Computed values

Hf4MoPd (space group P4/mmm)
functional: DFT (r2SCAN)
wavelength (dip in reflectance): 580 nm
reflectance (dip in reflectance): 50 %

Fe2TaGe (space group Fm-3m)
functional: DFT (r2SCAN)
wavelength (dip in reflectance): 480 nm
reflectance (dip in reflectance): 46 %

CuTa4Te4Se4 (space group F-43m)
functional: DFT (r2SCAN)
wavelength (dip in reflectance): 500 nm
reflectance (dip in reflectance): 23 %

Mg5TiZn6 (space group Cmmm)
functional: DFT (r2SCAN)
wavelength (dip in reflectance): 570 nm
reflectance (dip in reflectance): 65 %

Mg2NbIr3 (space group Cmmm)
functional: DFT (r2SCAN)
wavelength (dip in reflectance): 530 nm
reflectance (dip in reflectance): 49 %

La2Pd3PtSn2 (space group P3m1)
functional: DFT (r2SCAN)
wavelength (dip in reflectance): 540 nm
reflectance (dip in reflectance): 33 %

Hf6Rh5Pd (space group Immm)
functional: DFT (r2SCAN)
wavelength (dip in reflectance): 480 nm
reflectance (dip in reflectance): 29 %

RuH (space group Fm-3m)
functional: DFT (r2SCAN)
wavelength (dip in reflectance): 700 nm
reflectance (dip in reflectance): 71 %

Hf2SbSe2 (space group R-3m)
functional: r²SCAN+rVV10
wavelength (dip in reflectance): 670 nm
reflectance (dip in reflectance): 32 %

ZrNbC2 (space group P4/mmm)
functional: DFT (r2SCAN)
wavelength (dip in reflectance): 670 nm
reflectance (dip in reflectance): 30 %

TaRhPt (space group Imm2)
functional: DFT (r2SCAN)
wavelength (dip in reflectance): 520 nm
reflectance (dip in reflectance): 50 %

Sr2LaAl9 (space group R-3m)
functional: DFT (r2SCAN)
wavelength (dip in reflectance): 430 nm
reflectance (dip in reflectance): 61 %

CaMgSn (space group P-62m)
functional: DFT (r2SCAN)
wavelength (dip in reflectance): 400 nm
reflectance (dip in reflectance): 55 %

Sr2MgZn3In4 (space group P-4m2)
functional: DFT (r2SCAN)
wavelength (dip in reflectance): 520 nm
reflectance (dip in reflectance): 55 %

Sc6Ni5Pd (space group Cmmm)
functional: DFT (r2SCAN)
wavelength (dip in reflectance): 520 nm
reflectance (dip in reflectance): 33 %

ordered ZrAs0.2P0.8 (space group Immm)
functional: DFT (r2SCAN)
wavelength (dip in reflectance): 580 nm
reflectance (dip in reflectance): 35 %